{"formula": "Cu3Au-type Ir3Zr", "xc": "r2SCAN+rVV10", "volume of the unit cell (4 atoms) [Å³]": 61.74}
{"formula": "ZnYAsO", "sg": "P4/nmm", "xc": "r2SCAN+rVV10", "volume of the unit cell (8 atoms) [Å³]": 136.1, "volume per atom [Å³]": 17.01}
{"formula": "AuBaSi2P3", "sg": "P21/m", "xc": "HISS", "volume of the unit cell (Z = 2) [Å³]": 327.8}
{"formula": "titanium(IV) oxide", "sg": "P6222", "xc": "CHGNet 0.3.0 (machine-learned potential)", "volume of the unit cell [Å³]": 182.2, "number of atoms in the cell": 9}
{"formula": "diamond-cubic Ge", "sg": "Fd-3m", "xc": "MACE-MPA-0 (machine-learned potential)", "volume of the unit cell (8 atoms) [Å³]": 187.1}
{"formula": "C11H14OS", "sg": "P-1", "xc": "r2SCAN+rVV10", "volume of the unit cell [Å³]": 488.7, "number of atoms in the cell": 54}
{"formula": "Au2TiSi", "sg": "P21/m", "xc": "r²SCAN", "volume of the unit cell [Å³]": 1171, "number of atoms in the cell": 72}
{"formula": "rock-salt scandium monophosphide", "xc": "LDA", "volume of the unit cell [Å³]": 140.6, "number of formula units Z": 4}
{"formula": "NiPdB2O6", "sg": "R-3", "xc": "r2SCAN+U", "volume of the unit cell (hexagonal axes, 30 atoms) [Å³]": 269.7}
{"formula": "tetragonal diplatinum silicide", "xc": "PBEsol", "volume of the unit cell (6 atoms) [Å³]": 91.75}
{"formula": "Al7Zn", "sg": "R-3m", "xc": "PET-MAD-S 1.6 (machine-learned potential)", "volume of the unit cell (hexagonal axes, Z = 3) [Å³]": 377.6, "volume per atom [Å³]": 15.73}
{"formula": "Ti5S2Se8", "sg": "C2/m", "xc": "rev-vdW-DF2", "volume of the unit cell [Å³]": 629.3, "number of formula units Z": 2, "volume per atom [Å³]": 20.98}
{"formula": "Ag2Pd5Te", "sg": "I4mm", "xc": "PET-OMat-S (machine-learned potential)", "volume of the unit cell (Z = 2) [Å³]": 270.5}
{"formula": "PdNb3", "sg": "Pm-3n", "xc": "r²SCAN", "volume of the unit cell (8 atoms) [Å³]": 138.6, "volume per atom [Å³]": 17.32}
{"formula": "Sn7Si", "sg": "Cm", "xc": "PBE", "volume of the unit cell [Å³]": 556.3, "number of formula units Z": 2}
{"formula": "Pb5TlMg13", "sg": "P3m1", "xc": "r²SCAN", "volume of the unit cell (Z = 1) [Å³]": 495.1, "volume per atom [Å³]": 26.06}